Simulation summary

compound & space group & functional & result \\
\hline
rhombohedral SSb$_{2}$SeTe & R3m & PBE+D3(BJ) & volume of the unit cell (hexagonal axes) 403.9 Å³; number of atoms in the cell 15 \\
Cs6W2MoO12 & C2/m & DFT (r2SCAN) & volume of the unit cell 1958 Å³; number of formula units Z 4 \\
ZrAgZn2 & Fm-3m & PET-OMat-S (machine-learned potential) & volume of the unit cell (Z = 4) 272.7 Å³; volume per atom 17.04 Å³ \\
cubic C$_{4}$Hf$_{3}$Nb & Pm$\bar{3}$m & MS-PBEl & volume of the unit cell (8 atoms) 96.51 Å³ \\
orthorhombic C$_{4}$HfNbTa$_{2}$ & Pmm2 & DFT (r2SCAN) & volume of the unit cell (8 atoms) 91.55 Å³ \\
orthorhombic BaSbTl & Cmc2$_{1}$ & PET-OMat-S+D3(BJ) (machine-learned potential) & volume of the unit cell (Z = 4) 460.7 Å³ \\
W4Re & I4/m & DFT (r2SCAN) & volume of the unit cell (Z = 2) 156.8 Å³ \\
MgBeTe2 & I-42d & r²SCAN+rVV10 & volume of the unit cell 440.0 Å³; number of atoms in the cell 16; volume per atom 27.50 Å³ \\